crystal  space group  case  theory  remark  Sommerfeld parameter γ [mJ/(mol K²)]  experiment
Cu2Ti  Cmcm, #63  -  PBEsol+DMFT  -  4.314  -
Ru2Co3  -  film with its surfaces parallel to the (001) planes, ~13 Å thick ({110} of the parent cubic lattice), outermost Ru replaced by Cu  PBEsol+DMFT  -  57.70  -
Pd5AuIn4  P4/mmm, #123  (100) in-plane biaxial strain of +3%, no out-of-plane cell relaxation  PBEsol+DMFT  -  9.08  -
FeSn4  P4/mcc, #124  +0.5% biaxial strain parallel to (001)  PBEsol+DMFT  doubtful: the k-mesh, or the interpolation on it, may be too coarse  6.810  -
Pd5Si  C2/m  -  PBEsol+DMFT  -  5.442  -
NiTeBr  R3m, #160  -  PBEsol+DMFT  -  6.114  -
Ti4CoAg3  P4/mmm, #123  -  PBEsol+DMFT  -  43.968  -
Hf3TiSe5Te3  P3m1, #156  under 4 GPa pressure  PBEsol+DMFT  -  6.20  -
TaVSi  P4/nmm, #129  -  PBEsol+DMFT  -  3.921  -
HfNbCN  P-6m2  -  PBEsol+DMFT  -  1.548  -
NbAl  P63/mmc  -  PBEsol+DMFT  -  3.180  -
Y2WCo2  Immm, #71  -  PBEsol+DMFT  -  11.140  -
Ca2CrP3  P-1, #2  -2% biaxial strain parallel to (001)  PBEsol+DMFT  -  8.064  -
YCoIn5  P4/mmm, #123  -  PBEsol+DMFT  -  6.566  -
DyFe3B2  P6/mmm  -  PBEsol+DMFT  -  27.486  -
SrCoSn2Ge  I4mm  -  PBEsol+DMFT  -  6.685  -
Co2Pt5Ni3  C2/m  -0.8% biaxial strain in the (001) plane  PBEsol+DMFT  -  106.2  -
Co2Pt  P-3m1  +2% biaxial strain in the (0001) plane, other dimensions held  PBEsol+DMFT  -  59.34  -
TiPtNi2Ge2  P4mm, #99  -  PBEsol+DMFT  -  20.334  -
ScHfPtPd  F-43m, #216  -  PBEsol+DMFT  -  7.468  -
CoPt2Ni4  C2/m, #12  -  PBEsol+DMFT  -  106.40  -
Cr8InGa  P4/m  -  PBEsol+DMFT  -  26.07  -
NbS2  P63/mmc, #194  -  PBEsol+DMFT  -  5.385  NbS2 (2H, P63/mmc): Sommerfeld coefficient 18 mJ/(mol K²) (approximate value)
TaZr2TiN2  Amm2, #38  -  PBEsol+DMFT  -  6.120  -
HfCo3  Pm-3m  -  PBEsol+DMFT  -  27.220  -
Zr3Co2Cu3  P-62m  -2.25% uniaxial strain along [0001]  PBEsol+DMFT  -  20.328  -
Co2AgAl  P4/mmm  -  PBEsol+DMFT  -  49.60  -
MgRh2Si  Fm-3m  -  PBEsol+DMFT  -  2.544  -
MoTaSe4  C2/m  -  PBEsol+DMFT  -  11.556  -
Ti2Co6B  Fm-3m, #225  -  PBEsol+DMFT  -  30.141  -
FeRu2Co5Ni2  Cm, #8  -  PBEsol+DMFT  -  98.40  -
NdCo2P2  I4/mmm  (101) surface, 7.1 Å film  PBEsol+DMFT  -  8.495  -